First-principles data

According to r2SCAN, Hf6ZnSn2 in P-62m has a N(EF) with SOC of 0.70 per eV per atom.
At the r2SCAN level, Na5TcO4F2 in Amm2 shows an energy above hull (E_hull) of 63 meV/atom, a cohesive energy of 4.18 eV/atom and a crystallographic density Dx of 3.09 g/cm³.
At the r²SCAN+rVV10 level, RbLaGe2Cl8 in P-1 shows an electron effective mass mn* (density of states) of 4.1 m₀, an effective density of states at the conduction band edge at 300 K of 2.1e+20 per cm³, a spacing of the two lowest CBs of 0.07 eV, a hole mass of 3.6 m₀, a hole DOS mass mdh of 4.4 m₀ and a NV (300 K) of 2.3e+20 per cm³.
At the r²SCAN with HSE06 band edges level, a native Y interstitial in M'-YTaO4 in P2/c (in the growth that favours it most) shows a defect formation energy at the valence band maximum (q = +3) of -5.68 eV, a defect formation energy at the valence band maximum (q = +2) of -2.07 eV, a defect formation energy at the valence band maximum (q = +1) of 2.05 eV and a defect formation energy at the valence band maximum (q = 0) of 6.72 eV.